DFT results

Ag2CdGeS4 [Pmn21], carriers: holes, per-atom: 0.1
functional: r2SCAN
r2SCAN Tc for p-type doping of 0.1 holes per atom: 0.3 K
Tc (anisotropic, r2SCAN, 0.1 holes/atom): 0.4 K
EPC constant λ at a p-type doping level of 0.1 holes/atom (r2SCAN): 0.40
logarithmic average phonon frequency ω_log at 0.1 holes per atom in r2SCAN: 8.8 meV